We ran PBE+D3(BJ) on TiReSe₄ [P6̄m2] and found that its magnetic moment per formula unit is 0.43 μB.
We ran DFT-LDA on NaYbP₂S₆ [P1̄] and found that its magnetic moment per formula unit is 0.86 μB.
We ran r2SCAN meta-GGA on Ba₂AgReO₆ [R3̄] and found that its magnetic moment per formula unit is 0.00 μB.
When CrN (chromium(III) nitride) [I4/mmm] is calculated with DFT-LDA, the magnetic moment per formula unit is 0.00 μB.
When Re₂S₂SeTe [P3m1] is calculated with DFT (PBE), the magnetic moment per formula unit is 0.00 μB.
We ran HSE06 hybrid DFT on ScAl7N8 [Cm] and found that its magnetic moment per formula unit is 0.00 μB.
We ran r²SCAN+U on Ca₄NiCo₃Si₈O₂₄ [P1] and found that its magnetic moment per formula unit is 0.00 μB.
We ran r2SCAN meta-GGA on MnFe2CoNi12 [R-3m] (remark: another spin order may be lower) and found that its magnetic moment per formula unit is 20.44 μB.
We ran r2SCAN meta-GGA on Ca3CoNi8 [R-3m] and found that its magnetic moment per formula unit is 4.46 μB.
When Rh₂Pd₂ZnIn₃ [Pn3̄m] is calculated with r²SCAN+rVV10, the magnetic moment per formula unit is 0.00 μB.
We ran r2SCAN meta-GGA on HfMo₂ReS₈ [P3m1] (remark: another spin order may be lower) and found that its magnetic moment per formula unit is 0.72 μB.
We ran HSE06 hybrid DFT on ZnAlAsS [R3m] and found that its magnetic moment per formula unit is 0.00 μB.
When Y4MgP3 [P63/mmc] is calculated with r2SCAN meta-GGA, the magnetic moment per formula unit is 0.83 μB.
We ran r2SCAN meta-GGA on RbAuF₃ [Pm3̄m] and found that its magnetic moment per formula unit is 0.00 μB.
We ran r2SCAN meta-GGA on Hf₃Co₈In [P3m1] and found that its magnetic moment per formula unit is 10.49 μB.
We ran r²SCAN+rVV10 on Th₃O₄S₂ [Pnma] and found that its magnetic moment per formula unit is 0.00 μB.